Computed values

crystal & space group & system & theory & result \\
\hline
Ca2Pt3Al4Si & P-4m2 & - & DFT (r2SCAN) & energy above hull 87 meV/atom; cohesive energy 4.94 eV/atom; states at Fermi level 0.42 per eV per atom; unenhanced Sommerfeld coefficient 9.9 mJ/(mol K²); density 7.15 g/cm³; formation energy with spin-orbit coupling -0.901 eV/atom \\
NiCu & I4_1/amd & (001) face, film thickness 5.2 Å & PBEsol+DMFT & electronic heat capacity coefficient γ 39.78 mJ/(mol K²) \\
V2P4S13 & P-1 & - & r2SCAN+rVV10 & vibrational entropy (50 K) 51 J/(mol K); vibrational entropy (100 K) 150 J/(mol K); vibrational entropy (200 K) 338 J/(mol K); vibrational entropy (298 K) 486 J/(mol K); vibrational entropy (600 K) 785 J/(mol K); vibrational entropy (1000 K) 1020 J/(mol K) \\
TaNbMn2 & P4/mmm & fixed HfNbMn2 cell & PBEsol+DMFT & electronic heat capacity coefficient γ 3.824 mJ/(mol K²) \\
Ir4NiAu & P4/mmm & - & PBEsol+DMFT & electronic heat capacity coefficient γ 15.768 mJ/(mol K²) \\
Sc2InN3 & P21/m & - & PET-OMAD-S (machine-learned potential) & lowest optical phonon at the zone centre (negative if imaginary) 114.7 cm⁻¹; mean linear thermal expansion coefficient at 300 K 9.540 10⁻⁶/K; mean Grüneisen parameter at 300 K 1.913; heat capacity at constant pressure at 300 K 120.96 J/(mol K); entropy at 298.15 K 113.58 J/(mol K) \\
Y3Ir2Si2 & Pbcm & - & DFT (r2SCAN) & energy above hull 16 meV/atom; cohesive energy 6.19 eV/atom; states at Fermi level 0.47 per eV per atom; unenhanced Sommerfeld coefficient 7.77 mJ/(mol K²); density 8.18 g/cm³; formation energy with spin-orbit coupling -1.051 eV/atom \\
Sr6ZnIn5 & Cmmm & - & DFT (r2SCAN) & energy above hull 29 meV/atom; cohesive energy 2.50 eV/atom; states at Fermi level 0.52 per eV per atom; unenhanced Sommerfeld coefficient 14.8 mJ/(mol K²); density 4.91 g/cm³ \\